| Crystal | Space group | System | measured | Functional | Remark | Result |
|---|---|---|---|---|---|---|
| ScFeP | P-62m | - | - | DFT (r2SCAN) | - | imaginary part of the interband dielectric function at 3 eV 13; imaginary part of the interband dielectric function at 5 eV 8.6 |
| CuAu$_{3}$Te$_{2}$ | R$\bar{3}$m | - | - | r²SCAN+rVV10 | - | electron DOS mass m$_{de}$ 0.69 mₑ; conduction band effective density of states N$_{c}$ at 300 K 1.5e+19 cm^-3; spacing of the two lowest CBs 0.00 eV; effective mass of a hole (m*$_{h}$) 0.72 mₑ; density of states effective mass of holes 3.1 mₑ; valence-band effective DOS at 300 K 1.3e+20 cm^-3 |
| MgIr2Ge | P4/mmm | - | - | DFT (r2SCAN) | - | imaginary part of the interband dielectric function at 0.5 eV 57; imaginary part of the interband dielectric function at 0.75 eV 33; imaginary part of the interband dielectric function at 1 eV 26; imaginary part of the interband dielectric function at 1.25 eV 18; imaginary part of the interband dielectric function at 1.5 eV 17; imaginary part of the interband dielectric function at 2 eV 17 |
| Zr2PtZn16 | R3m | - | - | DFT (r2SCAN) | metallic, and in good metals electrons carry most of the heat | B/G 1.82; longitudinal wave velocity 4.91 km/s; transverse speed of sound 2.76 km/s; average sound velocity 3.07 km/s; T$_{Debye}$ 374 K; minimum lattice thermal conductivity 0.97 W m⁻¹ K⁻¹ |
| Mg3Se2S | Cc | interstitial Se, in the growth that favours it most | - | r²SCAN+rVV10 with HSE06 band edges | further charges may be stable | E$_{form}$ at the VBM (q = +3) 0.35 eV; E$_{form}$ at the VBM (q = +2) 0.00 eV; E$_{form}$ at the VBM (q = +1) 0.97 eV; E$_{form}$ at the VBM (q = 0) 1.75 eV |
| Ga$_{4}$Si$_{3}$P$_{4}$N$_{12}$ | P$\bar{4}$3n | - | - | DFT (r2SCAN) | - | elastic shear modulus 101 GPa; E 255 GPa |
| BaMg$_{2}$RhH$_{8}$ | P4$_{2}$/mmc | - | - | DFT (r2SCAN) | the crystal is unstable | energy cost of H$_{2}$ loss 0.20 eV per molecule |
| SnV2(P2O7)2 | P1 | - | - | hybrid DFT (HSE06) | - | computed direct gap E$_{g}$^dir 3.20 eV; computed band gap with SOC 3.16 eV |
| Y$_{2}$Co$_{7}$B$_{3}$ | P6/mmm | - | - | DFT (r2SCAN) | - | Bader partial charge averaged over Y sites 1.64 e; Bader partial charge averaged over Co sites -0.25 e; Bader partial charge averaged over B sites -0.50 e |
| Cs$_{2}$AuH$_{5}$ | I4mm | under biaxial strain of -3% in the (001) plane | - | DFT (r2SCAN) | - | V/N 22.5 Å^3/atom |
| Cm$_{2}$O$_{2}$(CN$_{2}$) | P$\bar{3}$m1 | - | - | DFT (r2SCAN) | - | formation energy -2.18 eV/atom |
| Al$_{2}$BiP | I$\bar{4}$2d | - | - | r²SCAN+rVV10 | - | F$_{vib}$ including zero-point energy at 50 K 43 meV per atom; F$_{vib}$ including zero-point energy at 100 K 39 meV per atom; F$_{vib}$ including zero-point energy at 200 K 23 meV per atom; F$_{vib}$ including zero-point energy at 298 K -2 meV per atom; F$_{vib}$ including zero-point energy at 600 K -121 meV per atom; F$_{vib}$ including zero-point energy at 1000 K -337 meV per atom |
| Sn$_{3}$TeSe$_{8}$ | R$\bar{3}$m | point defect Sb$_{\mathrm{Sn}}$, growth conditions giving the lowest defect formation energy | - | r²SCAN+rVV10 with HSE06 band edges | - | defect formation energy E^f for a mid-gap Fermi level 0.22 eV |
| Ba5TeSe4 | Immm | (105) surface, ending in Ba5TeSe4 over Ba5TeSe4, from the bulk band edges | - | r²SCAN+rVV10 | - | surface ionization energy 4.53 eV |
| BaGeSiS$_{4}$ | P2$_{1}$/m | point defect H$_{\mathrm{i}}$, growth conditions giving the lowest defect formation energy | - | r²SCAN+rVV10 with HSE06 band edges | - | E$_{form}$ at the VBM (q = +1) -0.24 eV; E$_{form}$ at the VBM (q = -1) 3.41 eV; E$_{form}$ at the VBM (q = -3) 10.88 eV |
| Ba$_{2}$HfFeO$_{6}$ | Fm$\bar{3}$m | - | - | hybrid DFT (HSE06) | - | formation energy -2.66 eV/atom |
| Ca$_{2}$Ni$_{3}$PdAs$_{4}$ | P$\bar{4}$m2 | - | - | DFT (r2SCAN) | - | spectral width of the hyperbolic regime 0.00 eV; interband ε$_{2}$ averaged over 800–2500 nm 38 |
| LaAuIn$_{5}$ | P4/mmm | - | - | SevenNet-l3i5 (machine-learned potential) | - | bulk modulus 58 GPa |
| Na$_{2}$MnRuO$_{6}$ | P2$_{1}$/c | - | - | r²SCAN+U | - | Bader partial charge averaged over Na sites 0.89 e; Bader partial charge averaged over Mn sites 2.05 e; Bader partial charge averaged over Ru sites 2.26 e; Bader partial charge averaged over O sites -1.01 e |
| Cu$_{2}$CdO$_{4}$ | I4$_{1}$/a | - | - | DFT (r2SCAN) | - | ion-clamped dielectric constant 9.68; lattice contribution to the static dielectric constant 3.87; refractive index 3.11; birefringence 0.761; reflectance R (hν < E$_{g}$) 0.264; electronic polarizability volume 13.2 Å³ per formula unit |
| Al2SiO5 | C2/m | - | Al2SiO5 (sillimanite, Pnma): bulk modulus = 164 GPa (298 K) | DFT (r2SCAN) | - | bulk modulus 178 GPa |
| Li3BiS4 | I-42m | - | - | DFT-PBEsol | doubtful: two programs disagree under PBEsol | direction-averaged hole mass m$_{h}$ (harmonic mean) 0.590 mₑ |
| zinc-blende SiGe | F-43m | P on Si's site next to Sb on Si's site, an ordered alloy | - | hybrid DFT (HSE06) | P_Si(+1) can rearrange into a lower defect | pairing energy (Fermi level at the valence band maximum, isolated defects minus complex) -0.28 eV; pairing energy (Fermi level in the middle of the gap, isolated defects minus complex) -0.28 eV; pairing energy (Fermi level at the conduction band minimum, isolated defects minus complex) -0.13 eV; pairing energy (neutral defects, isolated defects minus complex) -0.13 eV |
| Ni$_{8}$Pt$_{2}$Sn | C2/m | - | - | hybrid DFT (HSE06) | - | computed energy gap 0.00 eV |
| AgCuAl$_{6}$ | Fm$\bar{3}$m | point defect O$_{\mathrm{i}}^{0}$, 32-atom supercell, elemental reference states | - | MACE-MPA-0 (machine-learned potential) | - | formation energy -3.75 eV |
| WMoTe$_{3}$Se | P$\bar{6}$m2 | calculated at 300 K | - | r²SCAN+rVV10 | - | median heat-carrier speed in the most thermally conductive direction 2.0 km/s; median relaxation time τ of the heat carriers in the direction of maximum thermal conductivity 46 ps |
| Zr4NbTe4 | I4/m | (110) surface, ending in Te over Zr | - | DFT (r2SCAN) | - | E$_{surf}$ 0.41 J/m² |
| Cd$_{4}$S$_{2}$SeTe | P$\bar{4}$m2 | - | - | DFT-PBEsol | - | elastic Debye temperature θ$_{D}$ 189.8 K |
| β-TeO2 | Pbca | interstitial Li | - | r²SCAN+rVV10 with HSE06 band edges | further charges may be stable | number of unpaired electrons in the +1 charge state 0.00; number of unpaired electrons in the 0 charge state 1 |
| HfZr6In5 | P2/m | - | - | DFT (r2SCAN) | - | In 5p orbital occupancy per atom 2.3; centre of gravity of the occupied In 5p states with respect to the Fermi energy -2.53 eV |
| Cu$_{2}$MnAsO$_{6}$ | P1 | - | - | r²SCAN+U | - | energy above the convex hull 99 meV per atom; density ρ 5.80 g/cm3 |
| InGa$_{5}$P$_{3}$Sb$_{3}$ | P3m1 | - | - | DFT (r2SCAN) | - | lowest zone-center optical phonon frequency (negative if imaginary) 28.11 cm⁻¹ |